First-principles data

Mo4CoGaSe2S6 (R3m)
functional: DFT-PBEsol
unit-cell volume (hexagonal axes, Z = 3): 733.6 Å³

YAlTaNbO₈ (P2, monoclinic)
functional: SevenNet-0 (machine-learned potential)
unit-cell volume (Z = 1): 143.1 Å³
volume per atom: 11.93 Å³

ZnSnPSb (Cc, monoclinic)
functional: DFT-PBEsol
unit-cell volume (16 atoms): 419.8 Å³
volume per atom: 26.24 Å³

Ba₂SrO₃ (Immm, orthorhombic)
functional: DFT-r2SCAN
unit-cell volume: 238.8 Å³
number of atoms in the cell: 12

In₄NP₃ (R3m, rhombohedral)
functional: PET-OMAD-S (machine-learned potential)
unit-cell volume (hexagonal axes, Z = 3): 547.2 Å³
volume per atom: 22.80 Å³

Ir4Cu3 (R3)
functional: DFT-r2SCAN
unit-cell volume (hexagonal axes): 277.8 Å³
number of formula units Z: 3

Rb2BrCl (P4/mmm)
functional: PET-OMAD-S (machine-learned potential)
unit-cell volume: 150.9 Å³
number of atoms in the cell: 4
volume per atom: 37.73 Å³

NbPt₇ (Fmmm, orthorhombic)
functional: PET-MAD-S 1.6 (machine-learned potential)
unit-cell volume (Z = 4): 496.1 Å³